Al2Te2S (space group Imm2); r²SCAN+rVV10; cell volume: 288.3 Å³; number of formula units Z: 2; volume per atom: 28.83 Å³
KIn2Ga (space group F-43m); WC; unit cell volume (Z = 4): 408.6 Å³
LiPrTl2 (space group R-3m); PBE; volume of the conventional unit cell (hexagonal axes, 12 atoms): 317.9 Å³
Li2MgIn (space group Fm-3m); rev-vdW-DF2; unit-cell volume (Z = 4): 298.8 Å³
zircon-type lutetium orthovanadate (space group I4_1/amd); HSEsol; unit-cell volume (Z = 4): 299.5 Å³; volume per atom: 12.48 Å³
Fe3MnPtNi (space group P4mm); MACE-MPA-0 (machine-learned potential); volume of the conventional unit cell (6 atoms): 73.60 Å³; volume per atom: 12.27 Å³
ordered W0.5Mo0.5SeTe (space group P-6m2); LDA; unit cell volume (6 atoms): 130.2 Å³; volume per atom: 21.71 Å³
CuGaTeS (space group Cc); r²SCANh; unit cell volume (16 atoms): 361.1 Å³